We ran r2SCAN+rVV10 on the (001) Tl₆SCl₄ surface in P4/mnc (outermost layer a half layer of Cl, subsurface Tl, from the bulk band edges) and found that its surface IP is 5.34 eV.
We ran r2SCAN+rVV10 on the (001) stannite-type Cu₂HgGeTe₄ surface and found that its surface IP is 4.78 eV.
When the (011) iron(III) niobate surface in P2₁/c is calculated with r2SCAN+U, the surface IP is 7.64 eV.
We ran DFT-r2SCAN on the (001) KTlO surface in C2/m (outermost layer Tl, subsurface O, from the bulk band edges) and found that its surface IP is 4.19 eV.
When an atomically thin sheet of Hf₂ZrS₂Se₄ is calculated with DFT-PBEsol, the IP is 5.66 eV.
When the (100) CdAl₄O₇ surface in C2/c (outermost layer a half layer of CdO, subsurface AlO₂, from the bulk band edges) is calculated with DFT-HSE06, the surface IP is 7.64 eV.
When the (101̄1) catamarcaite Cu₆GeWS₈ surface (outermost layer 2 S, subsurface Cu, from the bulk band edges) is calculated with DFT-HSE06, the surface IP is 6.61 eV.
When the (101̄4) CsSmS₂ surface in R3̄m (outermost layer S, subsurface CsSm, from the bulk band edges) is calculated with DFT-HSE06 (remark: 4f levels left out), the surface IP is 5.04 eV.
We ran DFT-HSE06 on the (110) surface of Sr3Cu2O5 in Immm (ending in Sr3Cu2O3 over 2 O, from the bulk band edges) and found that its surface IP is 4.54 eV.
When the (010) Rb₂LiAs surface in Cmcm (film thickness 16.4 Å) is calculated with DFT-r2SCAN, the surface IP is 2.48 eV.
We ran r2SCAN+U on the (112̄0) FeGaF₆ surface in R3̄ (outermost layer 2 F, subsurface F, from the bulk band edges) and found that its surface IP is 11.31 eV.
When the (10-17) surface of Ba2La2ZnW2O12 in R-3 (ending in O over O, O and O, from the bulk band edges) is calculated with DFT-r2SCAN, the surface IP is 6.60 eV.
When the (110) digallium pentatelluride surface in I4/m (outermost layer a half layer of Te, subsurface Te and Te, from the bulk band edges) is calculated with r2SCAN+rVV10, the surface IP is 5.24 eV.
When the (001) Cs₃Ca₂Br₇ surface in I4/mmm is calculated with DFT-r2SCAN, the surface IP is 6.22 eV.
We ran DFT-r2SCAN on the (100) barium orthotitanate surface in Fmm2 and found that its surface IP is 3.40 eV.
When the (110) manganese hexafluorotitanate surface in Fm3̄m (outermost layer 2 F, subsurface MnTiF₂, from the bulk band edges) is calculated with DFT-HSE06, the surface IP is 8.44 eV.
We ran MS-B86bl on an atomically thin sheet of SnGeO₃ in R3̄ (layer count 1) and found that its surface IP is 5.64 eV.
We ran DFT-HSE06 on the (100) olivine-type Ca₂SiSe₄ surface (outermost layer Ca, subsurface 2 Se, from the bulk band edges) and found that its surface IP is 3.80 eV.
We ran DFT-r2SCAN on the (110) surface of ZnSiSb2 in I-42d (12.8 Å film) and found that its surface IP is 4.85 eV.
When the (101) ordered CuGa₀.₅Al₀.₅Se₂ surface in I4̄ (outermost layer Se, subsurface Ga, Se and Al, from the bulk band edges) is calculated with DFT-r2SCAN, the surface IP is 5.22 eV.
We ran DFT-r2SCAN on the (0001) gadolinium trihydride surface in P3̄c1 (outermost layer 3 H, subsurface H, from the bulk band edges) and found that its surface IP is 4.71 eV.
We ran MS-PBEl on an atomically thin sheet of La₂SeF₂Cl₂ in R3̄m (2 layers thick) and found that its surface IP is 6.79 eV.
We ran DFT-HSE06 on the (100) CaLa₂Se₄ surface in I4̄2d (outermost layer a half layer of Se, subsurface 2 Ca, from the bulk band edges) and found that its surface IP is 5.17 eV.
We ran DFT-r2SCAN on the (010) Na₂Cu₂Si₄O₁₁ surface in P1̄ (outermost layer Na, subsurface O and Si, from the bulk band edges) and found that its surface IP is 5.08 eV.
We ran HISS on the (111) Sc₂CrH₆ surface in Fm3̄m (film thickness 3.7 Å) and found that its surface IP is 3.56 eV.
We ran DFT-HSE06 on the (101) AgMg₂GaSe₄ surface in I4̄2m (outermost layer a half layer of Ag, subsurface Se, from the bulk band edges) and found that its surface IP is 6.32 eV.
When the (112̄0) Ni₂GaSbO₆ surface in R3 (outermost layer O, subsurface O and O, from the bulk band edges) is calculated with r2SCAN+U, the surface IP is 7.88 eV.
When the (110) Na₃BrI₂ surface in I4/mmm (film thickness 15.7 Å) is calculated with BLYP, the surface IP is 5.84 eV.
We ran DFT-HSE06 on the (011) surface of SrCaYRuO6 in Pc (ending in half a plane of Y over CaO, from the bulk band edges) and found that its surface IP is 4.23 eV.
We ran GAM on the (110) Fr₂Se surface in Fm3̄m (film thickness 6.0 Å) and found that its surface IP is 2.77 eV.
When the (010) Ga₃Al₂P₃S₃ surface in Pmm2 (outermost layer S, subsurface Al, from the bulk band edges) is calculated with DFT-r2SCAN, the surface IP is 6.69 eV.
When the (103) surface of CuGaAl4Se8 in P-42m (ending in 2 Se over 2 Al, from the bulk band edges) is calculated with DFT-HSE06, the surface IP is 6.19 eV.